Within r2SCAN+rVV10, Rb2Ce2US6 (space group C2/m) is found to have a highest spin moment in any atom-centred sphere of 1.91 μB.

Interstitial tin (Snᵢ) in Ba₃Sn₂O₇ (space group I4/mmm, no. 139) was studied in r2SCAN with HSE06 band edges (remark: further charges may be stable), where its luminescence band width at room temperature for capture of a hole by the defect with charge +2 equals 0.60 eV.